With r2SCAN meta-GGA, we obtain for rhombohedral InMg2BiO6 in R3, no. 146 (temperature: 300 K) a phonon frequency below which 50% of the heat is carried for a grain size of 100 nm of 81 1/cm and a phonon frequency below which 90% of the heat is carried for a grain size of 100 nm of 148 1/cm.